DFT results

Calculations on MnPtTeO₆ (P3̄1c, #163) with r²SCAN+U yield a bulk modulus of 134 GPa.
Calculations on Cu5Ag (P-6m2) with PBEsol yield a bulk modulus of 154 GPa.
With r²SCAN, we obtain for SrNiBN (P4/nmm) a bulk modulus of 115 GPa.
With PBEsol, we obtain for Sr₄Br₃Cl₅ (Pm, #6) a bulk modulus of 21 GPa.
With PET-OMat-S (machine-learned potential), we obtain for U2Ru2Ga (P4/mbm) a bulk modulus of 150 GPa.
With r²SCAN, we obtain for ReOs3 (Pm-3m) a bulk modulus of 416 GPa.
With r²SCAN+rVV10, we obtain for NbO(AsO4) (P4/n) a bulk modulus of 67 GPa.
With PBEsol, we obtain for Zr₈FeCoZn₂ (I4/mmm, #139) a bulk modulus of 118 GPa.
Calculations on Zn₂GaCr₃Te₈ (R3̄m, #166) with r²SCAN+rVV10 yield a bulk modulus of 59 GPa.
With r²SCAN, we obtain for diamond cubic Si (Fd-3m) a bulk modulus of 97 GPa. Measurements on it find a bulk modulus of 98 GPa (cubic diamond, 298 K).
With PBEsol, we obtain for PdMn (P4/mmm, #123) a bulk modulus of 153 GPa.
With r²SCAN, we obtain for FeTiTaO6 (P42nm) a bulk modulus of 224 GPa.